DFT results

[r²SCAN+rVV10] K3 Pa1 S6 Sr2 [C2/m, No. 12]: electron density of states mass = 21 m_e, effective density of conduction states at 300 K = 2.4e+21 per cm³, distance to the next conduction band = 0.16 eV, hole mass = 2.9 m_e, hole density of states mass = 6.3 m_e, effective density of valence states at 300 K = 4e+20 per cm³
[r²SCAN+U] Ag1 Co1 F5(110) surface [C2/c, No. 15], outermost layer a half layer of F, subsurface F and F and, on the other side, outermost layer a half layer of F, subsurface F and 2 Ag: mean surface energy = 0.53 J/m², filled surface states above valence top = 0.16 eV, mean tensile surface stress averaged over directions = 0.4 N/m
[GGA-PBEsol] O11 Sb2 Sr1 Ta2 [Cm, No. 8]: mean electron mass = 0.49 electron masses
[r²SCAN] BiTiSbO6 [P312]: elastic constant (C11) = 283 GPa, elastic constant (C12) = 134 GPa, elastic constant (C13) = 100 GPa, elastic constant (C33) = 172 GPa, elastic constant (C44) = 71.8 GPa, elastic constant (C15) = 25.1 GPa
[r²SCAN+rVV10] Gd1 I1 S1 [Pmmn, No. 59]: rms displacement along one axis at 298 K (Gd) = 0.110 Å, rms displacement along one axis at 298 K (S) = 0.111 Å, rms displacement along one axis at 298 K (I) = 0.173 Å
[r²SCAN+rVV10 shifted to the HSE06 gap] AgH2Cl4 [P-1]: theoretical onset above band gap = 0.02 eV, onset of direct absorption at 10 per μm = 1.71 eV, direct absorption at 589 nm = 0.00 per μm, efficiency of an ideal solar cell 0.5 μm thick by direct absorption = 21.2 %
[SevenNet-0 (machine-learned potential)] Ba2 Cd1 S3 [P-3m1, No. 164]: elastic constant C11 = 51.26 GPa, elastic constant C12 = 57.57 GPa, elastic constant C13 = 33.82 GPa, elastic constant C33 = 65.46 GPa, elastic constant C44 = 15.02 GPa
[r²SCAN+rVV10] amorphous Nb0.6Hf0.33Te0.07O2.3 (remark: a learned potential made the glass): Cahill-Pohl minimum thermal conductivity at 300 K = 0.83 W/(m K), Cahill-Pohl minimum thermal conductivity at high temperature = 0.90 W/(m K), longitudinal speed of sound = 4.48 km/s, transverse speed of sound = 2.40 km/s
[r²SCAN] amorphous Ni82P18 (remark: a learned potential made the glass): density = 8.281 g/cm³, mean coordination = 11.837, mean bond length = 2.456 Å, formation energy = -0.206 eV/atom
[r²SCAN + SOC] Co1 Ni1 V2 [P4/mmm, No. 123]: orbital moments (spins along c, Ni) = 0.016 μB, orbital moments (spins along a, Co) = 0.037 μB, orbital moments (spins along a, Ni) = 0.011 μB
[r²SCAN + SOC] Ba2 S6 Ta1 Zr1 [P21/c, No. 14] (remark: The undoped crystal's own electrons and holes change the coefficient by 10 μV/K or more up to 10²¹ per cm³ at 300 K, up to 10²¹ at 600 K and up to 10²¹ at 900 K, and the second set's often at heavier doping and lower temperature too. Those values, of which some even have their sign reversed, hang on the overlap, and on giving electrons and holes the same relaxation time. r2SCAN can close a real gap. HSE06 gives these bands no gap): undoped conductivity over relaxation time (best conducting, 300 K) = 200 ×10¹⁸ per Ω m s, undoped conductivity over relaxation time (best conducting, 600 K) = 200 ×10¹⁸ per Ω m s, undoped conductivity over relaxation time (best conducting, 900 K) = 190 ×10¹⁸ per Ω m s, undoped conductivity over relaxation time (second, 300 K) = 200 ×10¹⁸ per Ω m s, undoped conductivity over relaxation time (second, 600 K) = 190 ×10¹⁸ per Ω m s, undoped conductivity over relaxation time (second, 900 K) = 190 ×10¹⁸ per Ω m s
[r²SCAN] In4P6N12S [Cm]: elastic constant (C11) = 114 GPa, elastic constant (C12) = 34.8 GPa, elastic constant (C13) = 1.0 GPa, elastic constant (C22) = 201 GPa, elastic constant (C23) = 22.8 GPa, elastic constant (C33) = 177 GPa
[r²SCAN+rVV10] Pt(001)/ZrO2(100) (polar orthorhombic hafnia structure) interface: spacing = 1.69 Å
[HLE17] Ca2 O4 Rh1 [I4/mmm, No. 139]: density of states within about 0.2 eV of the Fermi level = 0.344 states/eV per atom, spin polarisation near the Fermi level = -92.56 %, largest spin moment on one atom = 0.686 μB
[r²SCAN] Mg3 Pd2 Y1 [P6/mmm, No. 191]: states at the Fermi level per eV per atom of its element (Y 4d) = 1.26, states at the Fermi level per eV per atom of its element (Pd 4d) = 0.11
[r²SCAN + SOC] YGa2BO6 [C2/c], electrons: Seebeck coefficient at 300 K (doping 1e+18 per cm³) = -396 μV/K, Seebeck coefficient at 300 K (doping 1e+19 per cm³) = -206 μV/K, Seebeck coefficient at 300 K (doping 1e+20 per cm³) = -65 μV/K